Computed values

## Ca2W3O8 (Cm, no. 8)
HSE06+SOC results
Seebeck coefficient α (undoped, direction of maximum σ, T = 900 K): -211 μV K⁻¹
intrinsic thermopower along the second most conductive direction at 900 K: 789 μV K⁻¹
intrinsic thermopower along the third most conductive direction at 900 K: -246 μV K⁻¹

## HfMo2(100) on Ru5Si3(010)
r²SCAN+rVV10 results
ideal work of separation: 5.27 J m⁻²
smallest cross-interface atomic separation: 2.46 Å
work function difference (HfMo2 minus Ru5Si3): -0.95 eV

## Ag2GaBO4 (I-4, no. 82), substitutional N impurity at the O site, atomic chemical potentials pinned by the products of host decomposition
r²SCAN with HSE06 band edges results
formation energy E_f of the defect with charge -1 for a Fermi level at the top of the valence band: 6.44 eV

## HfIr3Zn2 (Cmmm, no. 65)
DFT (r2SCAN) results
⟨V_Bader⟩(Hf): 11.2 Å^3
⟨V_Bader⟩(Ir): 19.0 Å^3
⟨V_Bader⟩(Zn): 10.1 Å^3

## P63/mmc Tm(0001) on Fm-3m CsF(100)
r²SCAN+rVV10 with HSE06 band edges results
remark: this method failed a lab check: a barrier's change between two metals on one substrate; 4f levels left out
Φ_Bn: 0.760 eV
Φ_Bp: 6.59 eV

## BeZnSi2As4 (I-4, no. 82), electrons in the conduction band
HSE06+SOC results
peak relaxation-time-normalized power factor at room temperature: 12 ×10¹⁰ W/(m K² s)
peak relaxation-time-normalized power factor at 600 K: 35 ×10¹⁰ W/(m K² s)
peak relaxation-time-normalized power factor at 900 K: 70 ×10¹⁰ W/(m K² s)

## CuMgO2 (Cmme, no. 67)
DFT (r2SCAN) results
O a-axis RMS displacement at 298 K: 0.073 Å
rms displacement of O along the b axis at 298 K: 0.066 Å
r.m.s. amplitude of thermal vibration of O along the c-axis at T = 298 K: 0.074 Å

## amorphous Si55Ge27Mg18 oxide
DFT (r2SCAN) results
remark: a learned potential made the glass
static relative permittivity ε_r: 5.836

## Ag2Ge2RuS5 (P1, no. 1)
r²SCAN+rVV10 results
ρ: 5.30 g/cc
signed distance to the hull of all other phases (positive above): 88 meV/atom
cohesive energy per atom: 3.97 eV atom⁻¹
electronic DOS g(E_F): 0.08 per eV per atom

## α-Tl4CrI6
r²SCAN+U+rVV10 results
J_s: 0.12 T

## TiCrB (C2/m)
DFT (r2SCAN) results
plasma frequency: 3.74 eV
Fermi-surface rms average of v_F: 3.17 ×10⁵ m/s
ρ·λ: 12.2 ×10⁻¹⁶ Ω m²
smallest intraband plasma frequency: 3.43 eV
largest principal plasma frequency: 4.17 eV
ρλ along the most favorable axis: 9.89 ×10⁻¹⁶ Ω m²

## RbNa2MnH6 (P21/c, no. 14)
hybrid DFT (HSE06) results
computed E_g (direct): 2.65 eV